Simulation summary

Crystal; Symmetry; Functional; Remark; Result
Al2VO4; Imma; r2SCAN+U; -; "volume of the unit cell (28 atoms) 269.1 Å³; volume per atom 9.610 Å³"
Pb2Mg(BO3)2; R-3m; r2SCAN+rVV10; -; "volume of the unit cell (hexagonal axes) 378.8 Å³; number of atoms in the cell 33"
LaY2ScO6; P3m1; MACE-MPA-0 (machine-learned potential); -; "volume of the unit cell (10 atoms) 139.2 Å³; volume per atom 13.92 Å³"
Y3TiO; Pm-3m; OFR2; doubtful; volume of the unit cell (5 atoms) 109.3 Å³
Li3Ga2AlO6; C2/m; SevenNet-0 (machine-learned potential); -; "volume of the unit cell (24 atoms) 213.5 Å³; volume per atom 8.896 Å³"
CaPtSi; P213; r²SCAN; -; "volume of the unit cell 255.4 Å³; number of formula units Z 4; volume per atom 21.28 Å³"
Al6GaBAs8; P3m1; PBEsol; -; "volume of the unit cell 347.1 Å³; number of atoms in the cell 16; volume per atom 21.69 Å³"
La2Ag2O5; C2/m; SevenNet-0 (machine-learned potential); -; "volume of the unit cell 281.4 Å³; number of atoms in the cell 18"
SrMg4Ag; Pmma; r²SCAN; -; volume of the unit cell (12 atoms) 312.5 Å³
RbNbSe2; P63/mmc; r2SCAN+rVV10; -; volume of the unit cell (Z = 2) 189.3 Å³
KAgReCl6; P-31c; r2SCAN+rVV10; -; volume of the unit cell (Z = 2) 495.5 Å³
FeGeS2; Pnma; r2SCAN+rVV10; -; "volume of the unit cell 318.6 Å³; number of formula units Z 4; volume per atom 19.91 Å³"